{"formula": "melt-quenched amorphous germanium-arsenic-tellurium (24 at.% Ge, 20 at.% As and 56 at.% Te)", "xc": "r2SCAN+rVV10", "remark": "a learned potential made the glass", "harmonic heat capacity (100 K) [J/(g K)]": 0.184, "harmonic heat capacity (150 K) [J/(g K)]": 0.210, "harmonic heat capacity (200 K) [J/(g K)]": 0.222, "harmonic heat capacity (250 K) [J/(g K)]": 0.228, "harmonic heat capacity (300 K) [J/(g K)]": 0.232, "harmonic heat capacity (400 K) [J/(g K)]": 0.235}
{"formula": "amorphous Ge36In5Se59", "xc": "r2SCAN+rVV10", "remark": "a learned potential made the glass", "harmonic heat capacity (100 K) [J/(g K)]": 0.220, "harmonic heat capacity (150 K) [J/(g K)]": 0.263, "harmonic heat capacity (200 K) [J/(g K)]": 0.284, "harmonic heat capacity (250 K) [J/(g K)]": 0.295, "harmonic heat capacity (300 K) [J/(g K)]": 0.302, "harmonic heat capacity (400 K) [J/(g K)]": 0.308}